Simulation summary

According to r²SCAN, Cu2BaO2 (I41/amd) (sheared by +3% between the [100] and [001] axes) has a lowest optical phonon frequency at Γ (imaginary shown as negative) of 49.86 1/cm. According to r²SCAN, Pd4Th3 (R-3) has an ε′(633 nm) of -2.0 and an imaginary dielectric function ε2(633 nm) of 16. According to r2SCAN+U, BaCrP2O8 (C2/m) (temperature: 300 K) has an ω at 50% κph accumulation of 82 1/cm and an ω at 90% κph accumulation of 355 1/cm. According to r²SCAN, Ba2CuAl (Amm2) has a ρλ along the worst axis of 54.6 ×10⁻¹⁶ Ω m². At the r²SCAN level, tetragonal TaO5P (temperature: 600 K) shows a κ_lat of 5.5 W m-1 K-1, an isotopically pure lattice thermal conductivity of 5.5 W m-1 K-1, a lattice thermal conductivity κL for 100 nm grains of 4.4 W m-1 K-1, a lattice contribution to the thermal diffusivity of 1.8 mm²/s, a heat capacity at constant volume (Cv) of 3.02 MJ/(m³ K) and a heat-capacity-weighted relative anharmonic linewidth (% of phonon frequency) of 3.1. According to HSEsol, Cr2LuSi2 (I4/mmm) has a calculated bandgap energy of 0.00 eV. At the r2SCAN+U level, PuMnTl2Cl8 (P-1) shows an average Bader charge of Tl of 0.80 e, an average Bader charge of Mn of 1.46 e, an average Bader charge of Pu of 2.29 e and an average Bader charge of Cl of -0.67 e. At the r2SCAN with HSE06 band edges level, a WRh3 contact on GaN(0001) (remark: this method failed its lab check) shows a ΦBn of 1.60 eV and a ΦBp of 1.55 eV. At the r2SCAN+rVV10 level, CrSiTe3 (R-3) (at 300 K) shows a phonon frequency below which 50% of the heat is carried for a grain size of 100 nm of 54 1/cm and a phonon frequency below which 90% of the heat is carried for a grain size of 100 nm of 85 1/cm. According to HSE, PtBaO3 (P63/mmc) (constrained to the BaNiO3 lattice) has a mean nearest-neighbour distance of 2.156 Å and an average distance from the Pt site to its 6 nearest neighbors of 1.990 Å. According to r2SCAN+rVV10, amorphous Al59Si24Li17 oxide (remark: a learned potential made the glass; this method failed its lab check; its conductivities tend to be low) has an AF thermal conductivity at 100 K of 0.515 W m-1 K-1, an AF thermal conductivity at 150 K of 0.779 W m-1 K-1, an AF thermal conductivity at 200 K of 0.973 W m-1 K-1, an AF thermal conductivity at 250 K of 1.11 W m-1 K-1, an AF thermal conductivity at 400 K of 1.35 W m-1 K-1 and an AF thermal conductivity at 500 K of 1.43 W m-1 K-1. According to GGA-PBEsol, Cr substituting for Fe in InFeF3 (Pm-3m) (1 in 7) has an energy of substitution of -0.90 eV.